Simulation summary

In₃Ga₂Al₂Sb₇ in I4̄m2 by DFT-PBEsol -> formation energy per atom -0.09 eV per atom
SrPb₂O₂Br₂ in C2/m by r2SCAN+rVV10 -> in-plane effective electron mass m*e,∥ 0.47 m_e, density-of-states mass of conduction electrons 0.86 m_e, Nc at 300 K 2e+19 per cm³, energy separation between the two lowest conduction bands 0.22 eV, effective mass of a hole (m*h) 4.7 m_e, hole eff. mass (in-plane) 8.7 m_e
Zr₅Pb₃ in P6₃/mcm by DFT-r2SCAN -> imaginary part of the dielectric constant due to interband transitions at 3 eV 12, imaginary part of the dielectric constant due to interband transitions at 5 eV 12
ordered Mg₀.₅Cd₀.₅S in P4̄m2, thallium substitutional on magnesium (Tl_{Mg}) by r2SCAN, against HSE06's band edges -> donor CTL below the CB minimum 1.05 eV, acceptor CTL w.r.t. VBM 2.43 eV, deepest defect level measured from the nearest band edge 1.05 eV
Hf₂ZrNi₄Bi₂Sb₂ in I4̄2m by r2SCAN + SOC (remark: The undoped crystal's own electrons and holes change the coefficient by 10 μV/K or more up to 10¹⁸ per cm³ at 600 K and up to 10¹⁹ at 900 K, and the second set's often at heavier doping and lower temperature too. Those values, of which some even have their sign reversed, hang on the gap, and on giving electrons and holes the same relaxation time. HSE06 gives these bands a gap of 0.61 eV) -> a-axis electrical conductivity per relaxation time σ/τ of the undoped material at 300 K 4.8e-05 ×10¹⁸ per Ω m s, a-axis electrical conductivity per relaxation time σ/τ of the undoped material at 600 K 0.037 ×10¹⁸ per Ω m s, a-axis electrical conductivity per relaxation time σ/τ of the undoped material at 900 K 0.43 ×10¹⁸ per Ω m s, undoped electrical conductivity over relaxation time along the c axis at 300 K 2.2e-05 ×10¹⁸ per Ω m s, undoped electrical conductivity over relaxation time along the c axis at 600 K 0.021 ×10¹⁸ per Ω m s, undoped electrical conductivity over relaxation time along the c axis at 900 K 0.30 ×10¹⁸ per Ω m s
Co₂(TeO₃)Cl₂ in P2₁/m by r2SCAN+U+rVV10 and HSE06 -> frequency of the strongest IR mode 696 cm^-1, infrared intensity IIR of the strongest IR-active phonon 825 km/mol, total infrared intensity 3842 km/mol, highest polar LO phonon frequency 790 cm^-1
4H-SiC, nitrogen substitutional on carbon paired with a boron substitutional on carbon (N_{C}–B_{C}) by DFT-r2SCAN -> binding energy (B_{C}× + N_{C}• ⇌ (B_{C}-N_{C})•, energy cost of separating the pair) 0.14 eV, binding energy (B_{C}′ + N_{C}• ⇌ (B_{C}-N_{C})×, energy cost of separating the pair) 0.52 eV
HgIn₂Te₂(013) in P2₁/m by DFT-r2SCAN (remark: perhaps lowered by a distortion) -> surface energy 0.22 J/m^2
LiAlGeS4 in I-4 by DFT-HSE06 -> calculated bandgap 3.83 eV
BaSb₂F₁₂ in P1̄, 300 K by r2SCAN+rVV10 -> phonon thermal conductivity (κph) 1.1 W/m·K, isotopically pure κph 1.1 W/m·K, lattice thermal conductivity at a grain size of 100 nm 0.97 W/m·K, lattice contribution to the thermal diffusivity 0.44 mm²/s, volumetric specific heat at constant volume 2.44 MJ/(m³ K), heat-capacity-weighted mean anharmonic linewidth relative to frequency (%) 3.7
Nb₄MoRu₃ in Pmmm by DFT-r2SCAN -> CIELAB lightness 83, redness (a*) -1, b* value 1, C* value in CIELAB color space 1
Li₂Ca₂Ta₃O₁₀ in I4/mmm by DFT-r2SCAN -> σ_abs/V for a small spherical nanoparticle in water at λ = 400–700 nm 1.6 μm²/μm³, σ_abs/V for a small spherical nanoparticle in water at λ = 700–1350 nm 25 μm²/μm³
Ba₆Mg₁₁F₃₄ in P1̄ by DFT-r2SCAN -> r.m.s. amplitude of vibration of barium parallel to the a axis at 298 K 0.097 Å, √⟨u_b²⟩ of Ba at 298 K 0.089 Å, Ba c-axis RMS displacement at 298 K 0.093 Å, r.m.s. amplitude of vibration of magnesium parallel to the a axis at 298 K 0.082 Å, √⟨u_b²⟩ of Mg at 298 K 0.081 Å, Mg c-axis RMS displacement at 298 K 0.082 Å
dysprosium oxytelluride (101)/Cu₂MgSiSe₄(010) by r2SCAN+rVV10 -> separation work 0.631 J/m^2, d_min (film–substrate) 2.00 Å, interfacial dipole -1.17 eV
MgV₄O₁₀ in P1̄ by r2SCAN+U and HSE06 -> frequency of the strongest IR mode 694 cm^-1, infrared intensity IIR of the strongest IR-active phonon 5071 km/mol, total infrared intensity 21792 km/mol, highest polar LO phonon frequency 1006 cm^-1
chalcopyrite AgAlTe₂, fluorine substitutional on tellurium (F_{Te}), growth conditions most conducive to defect formation by r2SCAN+rVV10 with HSE06 band edges -> defect formation energy at mid-gap 2.35 eV
KCaPmBr₆ in P3̄1c by r2SCAN+rVV10 -> valence-band hole effective mass within the ab plane 13 m_e, effective mass of holes in the c direction 1.2 m_e
Ni₂Th₇N₅(101) in Cmmm, spin polarisation off by DFT-r2SCAN -> surface energy 1.18 J/m^2
spinel MgSc2Se4 in Fd-3m, Zr on Sc's site by r2SCAN with HSE06 band edges -> E(0/+1) - E_VBM 1.74 eV, E_CBM - E(0/+1) 0.30 eV
orthorhombic MgGeN₂, vacant nitrogen site (Va_{N}), on the 4a site, fractional coordinates 0.1, 0.14, 0.41 by r2SCAN with HSE06 band edges -> E(+2/+3) - E_VBM 0.42 eV, E_CBM - E(+2/+3) 3.72 eV, E(+1/+2) - E_VBM 0.52 eV, E_CBM - E(+1/+2) 3.62 eV, E(0/+1) - E_VBM 2.77 eV, E_CBM - E(0/+1) 1.38 eV
K₂PbPuCl₈ in P2/m by r2SCAN+U -> Pu local moment 3.86 μB
Te₄O₉ in R3̄, tin substitutional on tellurium (Sn_{Te}) (4-fold site), 1 out of 8 by DSH -> calculated widest DOS gap near the Fermi level EF 4.273 eV, calculated E_gap (HOMO-LUMO) 4.273 eV
C₈H₆ClNO₄ in P1̄ by r2SCAN+rVV10 -> density-of-states mass of conduction electrons 6.1 m_e, Nc at 300 K 3.8e+20 per cm³, energy separation between the two lowest conduction bands 0.07 eV, effective mass of a hole (m*h) 9.5 m_e, DOS effective mass m*_DOS (holes) 9.5 m_e, effective density of states in the valence band at 300 K 7.3e+20 per cm³
bcc Ta, spin polarisation off by DFT-r2SCAN -> density ρ 16.65 g/cm^3, cohesive energy 7.95 eV per atom, electronic density of states at the Fermi level N(EF) 1.225 per eV per atom; vs measured: Ta (Im-3m): density = 16.6 g/cm³ (bulk), cohesive energy = 8.02 eV per atom (sublimation energy)
Mg2Ag7Sn2Bi in Cmmm by DFT-r2SCAN -> calculated bandgap 0.00 eV
BaCu₃S₃ in Pm3̄n by DFT-r2SCAN -> net magnetic moment μ 0.00 Bohr magnetons per atom
orthorhombic Ru₂Si₃, gallium substitutional on silicon (Ga_{Si}), Wyckoff position 8d at (0.13, 0.4, 0.4) by r2SCAN with HSE06 band edges -> E(-1/0) - E_VBM 0.00 eV, E_CBM - E(-1/0) 1.09 eV
MgPd₂Sb₂ in Pmmn, 121Sb Mössbauer spectrum by DFT-r2SCAN -> average isomer shift relative to InSb -1.12 mm/s
a-AsTe₃Se₆ by r2SCAN+rVV10 (remark: a learned potential made the glass) -> average Born effective charge of As 1.87 e, average Born effective charge of Se -0.83 e, average Born effective charge of Te 1.04 e
Mg₇Si₄O₁₄(OH)₂ in C2 by revTPSS -> formation energy per atom -2.64 eV per atom
C₁₅H₁₁IO₂S in P1̄ by r2SCAN+rVV10 -> me* at 14° from the (100) plane normal 3.2 m_e, effective mass mn* for electrons 18° away from [011] 4.7 m_e, effective electron mass along a direction 20° from [010] 13 m_e
TiCuZn6 in P4/mmm by DFT-r2SCAN -> compression modulus 111 GPa